Simulation summary

- Sn2Be2As3P (C2): r2SCAN strongest infrared line wavenumber 542 cm-1, intensity of the strongest IR band 524 km/mol, summed IR intensity ΣI_IR 2027 km/mol, highest infrared-active longitudinal optical mode frequency 556 cm-1
- distrontium germanide (Fm-3m): r2SCAN strongest infrared line wavenumber 124 cm-1, intensity of the strongest IR band 678 km/mol, summed IR intensity ΣI_IR 678 km/mol, highest infrared-active longitudinal optical mode frequency 162 cm-1
- RhScTe (F-43m): r2SCAN strongest infrared line wavenumber 224 cm-1, intensity of the strongest IR band 576 km/mol, summed IR intensity ΣI_IR 790 km/mol, highest infrared-active longitudinal optical mode frequency 249 cm-1
- CuY3SiSe7 (P6_3): r2SCAN strongest infrared line wavenumber 176 cm-1, intensity of the strongest IR band 1296 km/mol, summed IR intensity ΣI_IR 3685 km/mol, highest infrared-active longitudinal optical mode frequency 450 cm-1
- clinopyroxene MnSrGe2O6: r²SCAN+U and HSE06 strongest infrared line wavenumber 765 cm-1, intensity of the strongest IR band 980 km/mol, summed IR intensity ΣI_IR 5799 km/mol, highest infrared-active longitudinal optical mode frequency 863 cm-1
- Ba3CrO6 (Cmc21): r2SCAN strongest infrared line wavenumber 302 cm-1, intensity of the strongest IR band 1232 km/mol, summed IR intensity ΣI_IR 5783 km/mol, highest infrared-active longitudinal optical mode frequency 931 cm-1
- MgBaF6 (C2/m): r²SCAN and HSE06 strongest infrared line wavenumber 247 cm-1, intensity of the strongest IR band 377 km/mol, summed IR intensity ΣI_IR 1540 km/mol, highest infrared-active longitudinal optical mode frequency 590 cm-1
- molybdic oxide (P6_3): r2SCAN strongest infrared line wavenumber 714 cm-1, intensity of the strongest IR band 3572 km/mol, summed IR intensity ΣI_IR 6390 km/mol, highest infrared-active longitudinal optical mode frequency 939 cm-1
- Mg2ZnO3 (Cc): r2SCAN strongest infrared line wavenumber 476 cm-1, intensity of the strongest IR band 709 km/mol, summed IR intensity ΣI_IR 2990 km/mol, highest infrared-active longitudinal optical mode frequency 680 cm-1
- CdCu2GeTe2S2 (C2): r2SCAN strongest infrared line wavenumber 333 cm-1, intensity of the strongest IR band 339 km/mol, summed IR intensity ΣI_IR 1547 km/mol, highest infrared-active longitudinal optical mode frequency 345 cm-1
- In2Ba3P4 (Pnnm): r²SCAN+rVV10 and r²SCAN strongest infrared line wavenumber 234 cm-1, intensity of the strongest IR band 963 km/mol, summed IR intensity ΣI_IR 4473 km/mol, highest infrared-active longitudinal optical mode frequency 317 cm-1
- CuRbO (I4/mmm): r2SCAN strongest infrared line wavenumber 604 cm-1, intensity of the strongest IR band 369 km/mol, summed IR intensity ΣI_IR 511 km/mol, highest infrared-active longitudinal optical mode frequency 635 cm-1
- ammonium tetrafluoroaluminate (P4_2/mbc): r²SCAN+rVV10 and r²SCAN strongest infrared line wavenumber 3288 cm-1, intensity of the strongest IR band 1940 km/mol, summed IR intensity ΣI_IR 5161 km/mol, highest infrared-active longitudinal optical mode frequency 3361 cm-1
- ZnBiF5 (C2/c): r2SCAN strongest infrared line wavenumber 406 cm-1, intensity of the strongest IR band 786 km/mol, summed IR intensity ΣI_IR 2432 km/mol, highest infrared-active longitudinal optical mode frequency 562 cm-1
- cerium(III) vanadium(III) oxide (P2_1/c): r²SCAN+U and PBEsol+U strongest infrared line wavenumber 546 cm-1, intensity of the strongest IR band 569 km/mol, summed IR intensity ΣI_IR 5306 km/mol, highest infrared-active longitudinal optical mode frequency 649 cm-1
- α-cadmium(II) chromate: r2SCAN strongest infrared line wavenumber 822 cm-1, intensity of the strongest IR band 1522 km/mol, summed IR intensity ΣI_IR 3873 km/mol, highest infrared-active longitudinal optical mode frequency 1017 cm-1
- Ti4Lu2O11 (C2/c): r2SCAN strongest infrared line wavenumber 194 cm-1, intensity of the strongest IR band 3117 km/mol, summed IR intensity ΣI_IR 23898 km/mol, highest infrared-active longitudinal optical mode frequency 820 cm-1
- NiCaP2O7 (P-1): r²SCAN+U and HSE06 strongest infrared line wavenumber 1041 cm-1, intensity of the strongest IR band 1467 km/mol, summed IR intensity ΣI_IR 7404 km/mol, highest infrared-active longitudinal optical mode frequency 1253 cm-1
- Sr4Te3Se (P2/c): r²SCAN+rVV10 and r²SCAN strongest infrared line wavenumber 120 cm-1, intensity of the strongest IR band 241 km/mol, summed IR intensity ΣI_IR 1340 km/mol, highest infrared-active longitudinal optical mode frequency 178 cm-1
- La(CO3)F (P-62m): r2SCAN strongest infrared line wavenumber 1466 cm-1, intensity of the strongest IR band 1923 km/mol, summed IR intensity ΣI_IR 4486 km/mol, highest infrared-active longitudinal optical mode frequency 1596 cm-1
- InBa2F7 (P2_1/c): r2SCAN strongest infrared line wavenumber 238 cm-1, intensity of the strongest IR band 367 km/mol, summed IR intensity ΣI_IR 2219 km/mol, highest infrared-active longitudinal optical mode frequency 457 cm-1
- La3WO9B (P6_3): r2SCAN strongest infrared line wavenumber 1285 cm-1, intensity of the strongest IR band 2476 km/mol, summed IR intensity ΣI_IR 13905 km/mol, highest infrared-active longitudinal optical mode frequency 1321 cm-1
- W3Y2Ba6O18 (R-3m): r2SCAN strongest infrared line wavenumber 582 cm-1, intensity of the strongest IR band 4454 km/mol, summed IR intensity ΣI_IR 32555 km/mol, highest infrared-active longitudinal optical mode frequency 848 cm-1
- weberite-type TaDy3O7 (C222_1): r2SCAN strongest infrared line wavenumber 291 cm-1, intensity of the strongest IR band 1442 km/mol, summed IR intensity ΣI_IR 11542 km/mol, highest infrared-active longitudinal optical mode frequency 893 cm-1